First-principles data

Crystal  Space group  Theory  Result
Li₂SbF₅  #8  r²SCAN  unit cell volume 220.2 Å³; number of atoms in the cell 16
AlBNSb  #187  r2SCAN+D3(BJ)+SOC  unit cell volume 68.17 Å³; number of atoms in the cell 4
Ag₃Cu₃P₂S₈  #1  r²SCAN  unit cell volume 307.0 Å³; number of formula units Z 1
Pd2As  Amm2  r²SCAN  unit cell volume (Z = 2) 95.52 Å³
Cr₃AgO₈  #12  GGA-PBEsol  unit cell volume (Z = 2) 314.7 Å³; volume per atom 13.11 Å³
hcp Cd  P63/mmc  r²SCAN  unit cell volume 43.70 Å³; number of atoms in the cell 2
ScAlO₃  #8  MACE-MPA-0+D3(BJ) (machine-learned potential)  unit cell volume (20 atoms) 210.6 Å³; volume per atom 10.53 Å³
Mg₄Y₅Zn  #123  SevenNet-0 (machine-learned potential)  unit cell volume 264.5 Å³; number of atoms in the cell 10
Si₃CO₈  #5  SevenNet-0 (machine-learned potential)  unit cell volume (Z = 2) 297.4 Å³
Ba3Pd3Pt  C2/m  r²SCAN  unit cell volume 791.3 Å³; number of formula units Z 4; volume per atom 28.26 Å³
Sc₃Hf  #187  GGA-PBE  unit cell volume 95.96 Å³; number of atoms in the cell 4
Tl₂AlGaS₄  #121  vdW-DF  unit cell volume 447.9 Å³; number of atoms in the cell 16
RbLaCuSe₃  #63  r2SCAN+rVV10  unit cell volume (Z = 4) 701.3 Å³; volume per atom 29.22 Å³
PbCu₂O₂  #141  LDA+U  unit cell volume (Z = 4) 281.9 Å³
Ba3Sr  Cmmm  HISS  unit cell volume 523.2 Å³; number of formula units Z 2
ScRh₆AsP₃  #174  GGA-PBE  unit cell volume 161.9 Å³; number of atoms in the cell 11; volume per atom 14.71 Å³
NaW₃Si₆  #123  r2SCAN+rVV10  unit cell volume (30 atoms) 454.5 Å³; volume per atom 15.15 Å³
BaPd5  P6/mmm  r²SCAN  unit cell volume 116.0 Å³; number of formula units Z 1
Zr₃Ge₃N₈  #174  PET-OMAD-S+D3(BJ) (machine-learned potential)  unit cell volume (Z = 1) 199.7 Å³
Ti₅ZnTl₂  #139  GGA-PBEsol  unit cell volume (16 atoms) 279.6 Å³
WSeS  #160  r2SCAN+rVV10  unit cell volume (hexagonal axes) 173.6 Å³; number of formula units Z 3
FeIr₃  #221  HSE  unit cell volume 55.55 Å³; number of formula units Z 1
Rb₂LiAlF₆  #186  r²SCAN  unit cell volume (Z = 2) 270.8 Å³
Y₂Pd₂In  #127  r2SCAN+SOC  unit cell volume 219.7 Å³; number of atoms in the cell 10
LaPtGe2Si  I4mm  AM05  unit cell volume 191.4 Å³; number of formula units Z 2; volume per atom 19.14 Å³
Sc16CdGe11  P-4  r²SCAN  unit cell volume (Z = 1) 570.1 Å³
HfTiW₂Si₄  #25  GGA-PBE  unit cell volume 125.6 Å³; number of formula units Z 1
AlInSi2O7  C2  r2SCAN-L  unit cell volume 235.3 Å³; number of formula units Z 2
Ca₄Ag₃AuP₄  #44  GGA-PBEsol  unit cell volume (24 atoms) 484.6 Å³; volume per atom 20.19 Å³
NbSn₃S₇Se  #156  rev-vdW-DF2  unit cell volume 271.0 Å³; number of formula units Z 1
M'-type TmTaO₄  -  r²SCAN  unit cell volume 142.1 Å³; number of formula units Z 2; volume per atom 11.84 Å³
Mg2Y3Ag  P4/mmm  r²SCAN  unit cell volume (6 atoms) 157.6 Å³